Computed values

Co3CrSe4 (P-43m, #215)
functional: DFT (r2SCAN)
shear modulus: 23.9 GPa
Young's modulus: 58.6 GPa
Poisson ratio: 0.23
density: 5.42 g/cm³
hydrostatic bulk modulus: 36.0 GPa
universal anisotropy index: 0.00